[DFT-r2SCAN] monoclinic Ta2NbZn in P2_1/m: average Bader volume of Ta = 17.8 Å^3, average Bader volume of Nb = 17.0 Å^3, average Bader volume of Zn = 15.9 Å^3
[r²SCAN+rVV10] monoclinic Na4BeCl6 in Cc: conduction-band effective mass at 16° from the c axis = 0.45 m₀, effective mass of electrons in the plane perpendicular to that direction = 0.46 m₀
[r²SCAN+rVV10] InBi in P42/mnm: formation enthalpy = 0.04 eV/atom
[DFT-r2SCAN] Ba4Au3Bi in I4/mmm: bare plasma frequency ω_pl = 2.80 eV, √⟨v_F²⟩ = 3.98 ×10⁵ m/s, figure of merit ρ_0λ = 25.9 ×10⁻¹⁶ Ω m², smallest intraband plasma frequency = 2.62 eV, highest plasma frequency ω_p in any direction = 2.89 eV, ρλ product along the best axis = 22.6 ×10⁻¹⁶ Ω m²
[r²SCAN+rVV10] triclinic (CH7N4)(N2SO2F5) in P-1: elastic shear modulus = 8 GPa, Young's modulus (Y) = 20 GPa
[r²SCANh+SOC] orthorhombic hafnium(II) chloride in Fmm2: calculated lowest direct band-gap energy E_dir = 2.301 eV
[DFT-r2SCAN] monoclinic Ti15VSi16 in Cm, dilute V impurity: solution energy E_sol of the solute = -0.70 eV, E_sol(dopant) at the solubility limit = 0.50 eV, impurity relaxation volume Ω_rel = -3.6 Å^3, solute-vacancy binding energy = 0.18 eV
[DFT-r2SCAN] TiIrCu in Cmcm: volume = 14.0 Å³/atom
[DFT-r2SCAN] tetragonal LaYMn4Si4 in P4/mmm: density of states at the Fermi level = 0.53 per eV per atom
[r²SCAN shifted to the HSE06 gap + spin-orbit coupling] rhombohedral Li4CaBi2 in R-3m: refractive index at 589 nm (E ⊥ c) = 4.31, refractive index for 589 nm light polarised parallel to the c-axis = 4.76
[DFT-r2SCAN] orthorhombic Y4Ga2O9 in Pbcn: per-atom electron population of the occupied O(2p) states = 5.0, oxygen 2p band centre (filled states only, valence band top at zero) = -1.67 eV
[r²SCAN, for the best-conducting or the mean polarisation] orthorhombic Ir2HfSi in Cmcm (remark: above a zero of ε1 at 1.44 eV that is too damped to count): lowest plasmon energy (best-conducting or mean polarization) = 22.95 eV
[DFT-r2SCAN] monoclinic Ag2HgSiTeS3 in Cm: formation enthalpy = -0.34 eV/atom
[DFT-r2SCAN] orthorhombic Ti3VN4 in Cmmm, (010) slab, top layer TiVN2, then Ti2N2 and, on the other side, top layer Ti2N2, then TiVN2: mean surface energy γ = 1.50 J m-2, average isotropic surface stress (positive = tensile) = 4.4 N/m
[r²SCAN+rVV10] triclinic C18H14O3 in P-1: per-atom electron population of the occupied C(2p) states = 2.7, carbon 2p band centre (filled states only, valence band top at zero) = -5.21 eV, per-atom electron population of the occupied H(1s) states = 0.7, hydrogen 1s band centre (filled states only, valence band top at zero) = -5.50 eV, per-atom electron population of the occupied O(2p) states = 4.4, oxygen 2p band centre (filled states only, valence band top at zero) = -4.59 eV
[DFT-HSE06] Mg2Ni3Si in R-3m: wavenumber of the lowest-lying optical phonon at the Brillouin zone centre (negative if imaginary) = 116.4 1/cm
[DFT-r2SCAN] cubic LaAuSn in F-43m, T/K = 600: κ_L = 1.1 W/m-K, isotopically pure κ_ph = 1.1 W/m-K, polycrystalline lattice thermal conductivity (100 nm grain size) = 0.75 W/m-K, lattice thermal diffusivity = 0.76 mm²/s, isochoric volumetric heat capacity = 1.46 MJ/(m³ K), heat-capacity-weighted mean anharmonic linewidth relative to frequency (%) = 5.4
[DFT-HSE06] CF-type calcium monoaluminate, (001) slab, top layer O, then CaO, from the bulk band edges: surface ionization potential (IP) = 7.65 eV
[r²SCAN+U] cubic Pb2NiTeO6 in Fm-3m: valence-band separation E_v1 − E_v2 within the VBM spin channel = 0.00 eV
[DFT-r2SCAN] tetragonal GdPd5As in P4/mmm: nearest-neighbour bond length d(Pd–As) = 2.52 Å, nearest-neighbour bond length d(Gd–Pd) = 2.90 Å
[DFT-HSE06] monoclinic LaAlPAs in Cm: calculated band-gap energy = 0.61 eV
[DFT-r2SCAN] rhombohedral Na2Pb(CO3)2 in R-3: principal EFG component V_zz at the Na site = -0.178 ×10²¹ V/m², quadrupole asymmetry parameter for sodium = 0.00, magnitude of e²qQ/h at the Na site = 0.447 MHz, highest Na NQR frequency = 0.223 MHz, principal EFG component V_zz at the Pb site = -13.1 ×10²¹ V/m², quadrupole asymmetry parameter for lead = 0.00
[DFT-r2SCAN] orthorhombic TaNbAuZn in Cmm2: principal EFG component V_zz at the Ta site = 11.2 ×10²¹ V/m², quadrupole asymmetry parameter for tantalum = 0.09, magnitude of e²qQ/h at the Ta site = 855 MHz, highest Ta NQR frequency = 183 MHz, principal EFG component V_zz at the Nb site = 4.10 ×10²¹ V/m², quadrupole asymmetry parameter for niobium = 0.48
[r²SCAN+rVV10] orthorhombic TaAsTe in Immm, (011) slab: specific surface energy = 0.42 J m-2